According to r2SCAN+rVV10, CsSe2 (C2/c) has a total solar absorptance of an opaque surface of 75 %, a luminous transmittance of a 10 nm thick film of 62 %, a width of the hyperbolic region of 0.36 eV and an average interband ε₂ between 800 and 2500 nm of 9.4.
At the r2SCAN+rVV10 level, potassium scandium bismuth sulfide (K2Sc2Bi2S) (I4/mmm, tetragonal) shows a total solar absorptance of an opaque surface of 65 %, a luminous transmittance of a 10 nm thick film of 38 %, a width of the hyperbolic region of 0.00 eV and an average interband ε₂ between 800 and 2500 nm of 5.9.
At the r2SCAN level, SmMgTl intermetallic (P-62m, hexagonal) shows a total solar absorptance of an opaque surface of 42 %, a luminous transmittance of a 10 nm thick film of 18 %, a width of the hyperbolic region of 0.00 eV and an average interband ε₂ between 800 and 2500 nm of 35.
At the r2SCAN level, BaAg2P4 (Fddd) shows a total solar absorptance of an opaque surface of 65 %, a luminous transmittance of a 10 nm thick film of 42 %, a width of the hyperbolic region of 0.00 eV and an average interband ε₂ between 800 and 2500 nm of 5.6.
According to r2SCAN+rVV10, Cu2GeTe2Se (Cmc21, orthorhombic) has a total solar absorptance of an opaque surface of 63 %, a luminous transmittance of a 10 nm thick film of 44 %, a width of the hyperbolic region of 0.00 eV and an average interband ε₂ between 800 and 2500 nm of 10.
At the r2SCAN+rVV10 level, Sn2PO4 (C2, monoclinic) shows a total solar absorptance of an opaque surface of 63 %, a width of the hyperbolic region of 3.29 eV and an average interband ε₂ between 800 and 2500 nm of 0.00.
According to r2SCAN+rVV10, Ba2Eu2Sb2O (I4/mmm) has a total solar absorptance of an opaque surface of 71 %, a luminous transmittance of a 10 nm thick film of 50 %, a width of the hyperbolic region of 0.00 eV and an average interband ε₂ between 800 and 2500 nm of 5.7.
According to r2SCAN, lanthanum hafnium nitride (LaHfN2) (R-3m, rhombohedral) has a total solar absorptance of an opaque surface of 47 %, a luminous transmittance of a 10 nm thick film of 78 %, a width of the hyperbolic region of 0.00 eV and an average interband ε₂ between 800 and 2500 nm of 11.
According to r2SCAN+rVV10, FeNbTe2 (P21/c) has a total solar absorptance of an opaque surface of 58 %, a luminous transmittance of a 10 nm thick film of 32 %, a width of the hyperbolic region of 0.00 eV and an average interband ε₂ between 800 and 2500 nm of 16.
According to r2SCAN+rVV10, LaPdBi intermetallic (P63/mmc, hexagonal) has a total solar absorptance of an opaque surface of 50 %, a luminous transmittance of a 10 nm thick film of 28 %, a width of the hyperbolic region of 0.00 eV and an average interband ε₂ between 800 and 2500 nm of 15.
According to r2SCAN, stannite SnHgCu2Se4 has a total solar absorptance of an opaque surface of 68 %, a luminous transmittance of a 10 nm thick film of 53 %, a width of the hyperbolic region of 0.00 eV and an average interband ε₂ between 800 and 2500 nm of 7.3.